compound	space group	theory	result
CsAlBP<sub>2</sub>O<sub>9</sub>H	P2<sub>1</sub>/c, No. 14	DFT-r2SCAN	cell volume (Z = 4) 744.0 Å³; volume per atom 12.40 Å³
Cs2AgAuTiS4	C222	rVV10	cell volume (18 atoms) 502.0 Å³; volume per atom 27.89 Å³
SnAuAg	R3m, No. 160	DFT-PBE	volume of the unit cell (hexagonal axes, Z = 3) 188.7 Å³
Sn<sub>2</sub>BF<sub>7</sub>	Pnma, No. 62	r2SCAN+rVV10	unit cell volume 610.0 Å³; number of formula units Z 4
alpha-strontium metasilicate	-	r2SCAN+rVV10	conventional cell volume 883.2 Å³; number of atoms in the cell 60; volume per atom 14.72 Å³
La3AlC	Pm-3m	r2SCAN+rVV10	volume of the unit cell (5 atoms) 140.7 Å³; volume per atom 28.14 Å³
Rb2GeF4Br2	I4/mmm	DFT-r2SCAN	conventional cell volume (18 atoms) 449.8 Å³
Be2Ge2P3Sb	C2	mBEEF	volume of the conventional unit cell 303.0 Å³; number of formula units Z 2
Hf4C2AsTe	P-6m2	DFT-PBEsol	unit cell volume (Z = 1) 129.9 Å³; volume per atom 16.23 Å³
Cr<sub>2</sub>AlAg<sub>2</sub>S<sub>6</sub>	C2/m, No. 12	DFT-r2SCAN	unit cell volume 447.5 Å³; number of atoms in the cell 22; volume per atom 20.34 Å³
PtFe<sub>3</sub>	I4/mmm, No. 139	DFT-PBEsol	conventional cell volume 198.7 Å³; number of formula units Z 4
CaAsH	P2<sub>1</sub>/m, No. 11	DFT-HSE06	unit cell volume 115.1 Å³; number of atoms in the cell 6
ordered ZrS<sub>0.5</sub>Se<sub>1.5</sub>	Pmn2<sub>1</sub>, No. 31	PET-MAD-S 1.6+D3(BJ) (machine-learned potential)	volume of the conventional unit cell 300.8 Å³; number of atoms in the cell 12; volume per atom 25.07 Å³
barium indium niobate	P4/mmm, No. 123	r2SCAN+rVV10	volume of the conventional unit cell 143.1 Å³; number of atoms in the cell 10
TaZnN<sub>2</sub>	I4<sub>1</sub>/amd, No. 141	DFT-HSE06	cell volume V (16 atoms) 164.4 Å³
Ba2CdBi2	Cmc21	PET-OMat-S (machine-learned potential)	unit cell volume (Z = 4) 827.4 Å³